DFT (r2SCAN) predicts that Au3Zr on top of a-Al2O3 (remark: a learned potential made the glass) has a vacuum work function of the electrode cleaved from the insulator of 4.197 eV and a rigid work of separation of 1.490 J/m2. DFT (r2SCAN) gives Mo3Nb on top of a-ZrO2 (remark: a learned potential made the glass) a vacuum work function of the electrode cleaved from the insulator of 3.98 eV and a rigid work of separation of 3.03 J/m2. DFT (r2SCAN) predicts that crystalline RhW on top of a-HfO2, with 7 O/nm² at the interface (remark: a learned potential made the glass) has a vacuum work function of the electrode cleaved from the insulator of 5.838 eV and a rigid work of separation of 2.071 J/m2. DFT (r2SCAN) predicts that crystalline Os3Re on top of a-ZrO2, with 4.5 O/nm² at the interface (remark: a learned potential made the glass) has a vacuum work function of the electrode cleaved from the insulator of 5.812 eV and a rigid work of separation of 1.757 J/m2. DFT (r2SCAN) gives largely disordered Y3Ru on top of a-HfO2 (remark: a learned potential made the glass) a vacuum work function of the electrode cleaved from the insulator of 2.976 eV and a rigid work of separation of 3.753 J/m2. DFT (r2SCAN) gives crystalline HfTaN2 on top of a-ZrO2, with 7 O/nm² at the interface (remark: a learned potential made the glass) a vacuum work function of the electrode cleaved from the insulator of 5.608 eV. DFT (r2SCAN) gives Co3Ga on top of a-Al2O3 (remark: a learned potential made the glass) a vacuum work function of the electrode cleaved from the insulator of 4.341 eV and a rigid work of separation of 1.003 J/m2.